DFT results

crystal & symmetry & method & remark & net magnetic moment [μB per formula unit] \\
\hline
La5Te4I & R-3m & r²SCAN+rVV10 & - & 0.00 \\
AsHF$_{6}$ & P-1, triclinic & r²SCAN+D4 & - & 0.00 \\
MnPdGa$_{4}$ & I4/mmm, tetragonal & DFT (r2SCAN) & - & 0.00 \\
AgCd$_{2}$InS$_{4}$ & Cm, monoclinic & r²SCAN+rVV10 & - & 0.00 \\
VAlO3 & R-3 & optB86b-vdW & other calculations of this phase find no net moment & 2.0 \\
Gd5Bi3 & P63/mcm & DFT (r2SCAN) & - & 0.00 \\
TiVO$_{4}$ & I4$_{1}$md, tetragonal & hybrid DFT (HSE06) & - & 1.00 \\
ScZr$_{2}$CS$_{2}$ & R-3m, rhombohedral & DFT (r2SCAN) & - & 0.00 \\
InGa3Se4 & P3m1 & r²SCAN+rVV10 & - & 0.00 \\
RuCoPdNi & Pmmm & DFT-PBEsol & another spin order may be lower & 4.07 \\
Co3PtNi2 & P3m1 & DFT-PBEsol & another spin order may be lower & 6.59 \\
CaFe$_{2}$Si$_{2}$ & I4/mmm, tetragonal & DFT (LDA) & other calculations of this phase find no net moment & 2.67 \\
La$_{2}$CrO$_{2}$Cl$_{4}$ & P-1, triclinic & r²SCAN+U & - & 0.00 \\
KLuCdPo$_{3}$ & Cmcm, orthorhombic & r²SCAN+rVV10 & - & 0.00 \\
K$_{2}$CdZnF$_{6}$ & Fm-3m, cubic & DFT (r2SCAN) & - & 0.00 \\
brookite TiO2 & Pbca & r²SCANh & - & 0.00 \\